P-4m2 Ga2AsP(100) [zincblende (110)] on C2/m Al2O3(100) was studied in r2SCAN+rVV10 with HSE06 band edges, where its band offset VBM(film) − VBM(substrate) equals 2.78 eV and its band offset CBM(film) − CBM(substrate) equals -2.10 eV.

Within r2SCAN+rVV10 with HSE06 band edges, the Si3N4(10-10) [P63/m]/GaAs(110) [F-43m] interface is found to have a band offset VBM(film) − VBM(substrate) of -1.22 eV and a band offset CBM(film) − CBM(substrate) of 3.26 eV.

I-42d AgGaTe2(110) on I-42d CuInTe2(110) was studied in r2SCAN+rVV10 with dielectric-dependent hybrid r2SCAN band edges (remark: not checked against measurements), where its band offset VBM(film) − VBM(substrate) equals -0.25 eV and its band offset CBM(film) − CBM(substrate) equals 0.12 eV.

Within r2SCAN+rVV10 with HSE06 band edges, the CaWO4(001) [I41/a]/ZrO2(100) [Pca21] interface is found to have a band offset VBM(film) − VBM(substrate) of -0.40 eV and a band offset CBM(film) − CBM(substrate) of -0.32 eV.

the ScAuSn(110) [F-43m]/Ga2AsP(100) [P-4m2] [zincblende (110)] interface was studied in r2SCAN+rVV10 with HSE06 band edges, where its band offset VBM(film) − VBM(substrate) equals 0.96 eV and its band offset CBM(film) − CBM(substrate) equals -0.64 eV.

the MgBr2(0001) [P-3m1]/PbTi3O7(001) [P21/m] interface was studied in r2SCAN+rVV10 with HSE06 band edges, where its band offset VBM(film) − VBM(substrate) equals -1.29 eV and its band offset CBM(film) − CBM(substrate) equals 0.884 eV.

the HgCdTe2(100) [P-4m2] [zincblende (110)]/GaP(110) [F-43m] interface was studied in r2SCAN+rVV10 with HSE06 band edges, where its band offset VBM(film) − VBM(substrate) equals 0.15 eV and its band offset CBM(film) − CBM(substrate) equals -1.63 eV.

Within r2SCAN+rVV10 with HSE06 band edges, P63mc ZnS(10-10) on I4/mmm Bi2O2Se(101) is found to have a band offset VBM(film) − VBM(substrate) of -1.00 eV.

Within r2SCAN+rVV10, the ZnSnAs2(100) [I-42d]/CuBr(100) [F-43m] interface, lattice match 2 (remark: not checked against measurements) is found to have a band offset VBM(film) − VBM(substrate) of 0.34 eV and a band offset CBM(film) − CBM(substrate) of -0.26 eV.

the SnSe(010) [Cmcm]/CdS(100) [F-43m] interface was studied in r2SCAN+rVV10 with HSE06 band edges, where its band offset VBM(film) − VBM(substrate) equals 1.33 eV and its band offset CBM(film) − CBM(substrate) equals -0.29 eV.

the ZnSnP2(110) [I-42d]/AlInAs2(112) [P-4m2] [zincblende (110)] interface, lattice match 4 was studied in r2SCAN+rVV10 with HSE06 band edges (remark: not checked against measurements), where its band offset VBM(film) − VBM(substrate) equals -0.17 eV and its band offset CBM(film) − CBM(substrate) equals 0.15 eV.

Within r2SCAN+rVV10 with HSE06 band edges, the RbErS2(10-11) [R-3m]/AlN(10-10) [P63mc] interface (remark: 4f levels left out) is found to have a band offset VBM(film) − VBM(substrate) of 0.0678 eV and a band offset CBM(film) − CBM(substrate) of -2.41 eV.